Calculations on InGaHfCl6 [P312] with r2SCAN+rVV10 yield a Ga NQCC (absolute value) of 4.29 MHz, a highest Ga NQR frequency of 2.14 MHz, a principal EFG component V_zz at the Hf site of 0.63 ×10²¹ V/m², an EFG asymmetry parameter η at the Hf site of 0.00, a Hf NQCC (absolute value) of 51.7 MHz and a highest Hf NQR frequency of 11.1 MHz. With r2SCAN, we obtain for V15WP64 [C2] a bulk modulus B_0 of 88 GPa. With r2SCAN with HSE06 band edges, we obtain for a native S interstitial in MgCd2S3 [Imm2] an emission linewidth at 300 K for electron capture by the +1 charge state of 0.43 eV. Calculations on VCo3(0001) [R-3m] (film thickness 13.9 Å) with PET-OMat-S (machine-learned potential) yield a γ_surf of 2.48 J/m^2.